Zn4BeS5 (I-4) | derived from DFT (r²SCAN) | r²SCAN bandgap before the G₀W₀ correction 3.29 eV